First-principles data

When Sn3As4 [P-43m] is calculated with GGA-PBE, the unit cell volume is 201.8 Å³, the number of formula units Z is 1 and the volume per atom is 28.82 Å³.

When LiPbF3 [R3m] is calculated with r²SCAN, the cell volume V (hexagonal axes) is 183.2 Å³, the number of formula units Z is 3 and the volume per atom is 12.21 Å³.

We ran MEAM (force field) on MnCo3 [P-6m2] and found that its conventional cell volume (Z = 1) is 45.04 Å³ and its volume per atom is 11.26 Å³.

When Ca3V2O7 [I4/mmm] is calculated with PET-OMAD-S (machine-learned potential), the unit cell volume is 268.2 Å³ and the number of atoms in the cell is 24.

We ran r2SCAN+rVV10 on Ag2MnSe3S [Pmn21] and found that its unit-cell volume (14 atoms) is 317.7 Å³.

When NbW3Al4 [Pm] is calculated with r2SCAN+rVV10, the volume of the conventional unit cell is 124.2 Å³ and the number of atoms in the cell is 8.

We ran r2SCAN+rVV10 on Rb2NaAu3Sb2 [R-3m] and found that its volume of the unit cell (hexagonal axes, 24 atoms) is 738.0 Å³.

We ran r²SCAN on Y2Ir3CuGe4 [P-4m2] and found that its unit cell volume (Z = 1) is 176.8 Å³ and its volume per atom is 17.68 Å³.

When CuAlO2 [I-42d] is calculated with GGA-PBEsol, the unit cell volume (Z = 4) is 173.3 Å³.

When Hf2Nb2CN3 [Pmmm] is calculated with r²SCAN, the cell volume is 90.48 Å³ and the number of atoms in the cell is 8.

When SrAg2Zn [R3m] is calculated with GGA-PBEsol, the unit-cell volume (hexagonal axes) is 282.4 Å³ and the number of atoms in the cell is 12.

We ran MACE-MPA-0 (machine-learned potential) on copper monotelluride (CuTe) [R3m] and found that its volume of the conventional unit cell (hexagonal axes, 18 atoms) is 394.6 Å³.